First-principles data

* Ba3Fe2TiO8 (P4/mmm): r²SCAN+U magnetization M 0.00 μB/atom
* PuAc2Te3 (Immm): r²SCAN+rVV10 magnetization M 0.00 μB/atom